At the r²SCAN+rVV10 level, VPuCsSe4 in #11 shows a band centre from the valence band top (filled shells, V 3d) of -2.65 eV, an electrons per atom (filled shells, Se 4p) of 4.5 and a band centre from the valence band top (filled shells, Se 4p) of -2.88 eV.
At the r²SCAN level, Cu3Tm2KSe5 in #63 shows a band centre from the valence band top (filled shells, Se 4p) of -3.32 eV.
According to r²SCAN+U+rVV10, KTlCoI4 in P21/m has a band centre from the valence band top (filled shells, Co 3d) of -3.52 eV, an electrons per atom (filled shells, I 5p) of 5.5 and a band centre from the valence band top (filled shells, I 5p) of -1.22 eV.
At the r²SCAN+rVV10 level, NbK7As4 in #31 shows a band centre from the valence band top (filled shells, As 4p) of -1.05 eV.
According to r²SCAN, MnGa2S4 in C2/c has a band centre from the valence band top (filled shells, S 3p) of -3.43 eV.
At the r²SCAN+rVV10 level, IrAgTl2Cl6 in #225 shows a band centre from the valence band top (filled shells, Ir 5d) of -2.10 eV, an electrons per atom (filled shells, Cl 3p) of 5.4 and a band centre from the valence band top (filled shells, Cl 3p) of -3.17 eV.
According to r²SCAN+rVV10, USc2Na2Te6 in #12 has a band centre from the valence band top (filled shells, Te 5s) of -10.49 eV, an electrons per atom (filled shells, Te 5p) of 4.6 and a band centre from the valence band top (filled shells, Te 5p) of -2.07 eV.
According to r²SCAN+rVV10, KNaPb2Br6 in R3 has a band centre from the valence band top (filled shells, Br 4p) of -1.84 eV.